DFT results

compound  space group  case  theory  remark  result
SrMg5Bi4  P-3m1  electrons  HSE06+SOC  -  maximum PF/τ at 600 K 29 ×10¹⁰ W/(m K² s); maximum PF/τ at 900 K 41 ×10¹⁰ W/(m K² s)
Ru2HfGe  No. 123  -  GAM  without LO-TO splitting  highest optical phonon frequency at Γ 251 1/cm
Nd2PrCe3N6  No. 12  -  DFT-r2SCAN  -  average Bader volume of Ce 17.8 Å^3; average Bader volume of Pr 18.7 Å^3; average Bader volume of Nd 18.1 Å^3; average Bader volume of N 15.4 Å^3
ordered SrS0.5Te0.5  No. 129  -  DD-r²SCANH  -  calculated smallest valence-to-conduction band gap at the same k-point 3.446 eV
MoNbTi2C4  No. 166  -  DFT-HSE06  doubtful: it includes the strain energy of another functional's geometry  formation energy from the elements -0.70 eV atom⁻¹
Cs2N2Br  C2/m  -  r²SCAN+rVV10  -  average electron effective mass 3.00 m_0
Ag2YO4  No. 15  -  GW (G₀W₀@r²SCAN)  -  renormalisation factor Z at the valence-band maximum 0.68; Z factor at the conduction band edge 0.69
Rh6Zr2C  No. 225  -  DFT-r2SCAN  -  elastic modulus c11 351 GPa; elastic modulus c12 184 GPa; elastic modulus c44 117 GPa
CoSbAs  Pmn21  -  DFT-r2SCAN  -  density of states at the Fermi energy including spin-orbit interaction 0.28 per eV per atom
Bi3Ba8AsBr4  No. 166  -  r²SCAN+rVV10  -  Ba 5p electron count per atom (filled states) 6.0; centroid of the occupied Ba 5p PDOS (E_VBM = 0) -13.48 eV; Bi 6s electron count per atom (filled states) 1.8; centroid of the occupied Bi 6s PDOS (E_VBM = 0) -9.07 eV; Bi 6p electron count per atom (filled states) 5.0; centroid of the occupied Bi 6p PDOS (E_VBM = 0) -0.56 eV
In4PdCa  No. 63  -  DFT-r2SCAN  -  G 28 GPa; Young's modulus of elasticity 72 GPa
amorphous Si20S53Te27  -  -  r²SCAN+rVV10  a learned potential made the glass; this method failed its lab check; its conductivities tend to be low  harmonic (Allen-Feldman) thermal conductivity at 100 K 0.130 W/m·K; harmonic (Allen-Feldman) thermal conductivity at 150 K 0.142 W/m·K; harmonic (Allen-Feldman) thermal conductivity at 200 K 0.150 W/m·K; harmonic (Allen-Feldman) thermal conductivity at 250 K 0.155 W/m·K; harmonic (Allen-Feldman) thermal conductivity at 400 K 0.162 W/m·K; harmonic (Allen-Feldman) thermal conductivity at 500 K 0.164 W/m·K
In2Ba3  No. 15  -  DFT-r2SCAN  -  colour parameter L* 73; a* 0.00; CIELAB b* 6; chroma (C*ab) 6
ZnBi2F8  No. 12  hole-type charge carriers  r²SCAN+SOC  -  thermoelectric power (TEP) at 600 K with doping of 1e+18 per cubic centimetre 730 μV/K; thermoelectric power (TEP) at 600 K with doping of 1e+19 per cubic centimetre 532 μV/K; thermoelectric power (TEP) at 600 K with doping of 1e+20 per cubic centimetre 336 μV/K; thermoelectric power (TEP) at 600 K with doping of 1e+21 per cubic centimetre 156 μV/K
SrGa2SnO6  R-3  -  DFT-HSE06  -  optical dielectric constant 3.12; optical refractive index 1.77; linear birefringence 0.168; electronic zero-frequency reflectivity R(0) 0.077; electronic polarisability 13.8 Å³ per formula unit
Mn2RuAl  F-43m  -  DFT-r2SCAN  -  bulk elastic modulus 147 GPa
IrGe  No. 194  -  WC  -  average DOS within approximately ±0.4 eV of the Fermi level 0.386 states/eV per atom
Cr5Se8  No. 12  -  DFT-r2SCAN  -  elastic modulus c11 78.2 GPa; elastic modulus c12 24.9 GPa; elastic modulus c13 24.4 GPa; elastic modulus c22 104 GPa; elastic modulus c23 26.2 GPa; elastic modulus c33 57.2 GPa
SnGe2O6  P321  (10-10) surface  DFT-r2SCAN  -  surface energy σ 1.49 J/m²
AgSbS  C2/m  -  DFT-HSE06  -  average volume per atom 25.6 Å^3/atom
HoS2  P-1  temperature: 300  DFT-r2SCAN  -  c-axis phonon thermal conductivity κph at T = 300 K (Boltzmann transport equation, r²SCAN meta-GGA) 3.15 W/m·K
Pm6TcO12  R-3  -  DFT-HSE06  4f levels left out  calculated energy gap 1.63 eV
V2InRb3O8  No. 164  -  DFT-r2SCAN  -  magnitude of CQ(V) 2.40 MHz; highest-frequency V NQR line 0.515 MHz
Y2IrIn  P4/mmm  neutral Y-on-Ir antisite, 32-atom cell  DFT-HSE06  -  average DOS within approximately ±0.4 eV of the Fermi level 0.467 states/eV per atom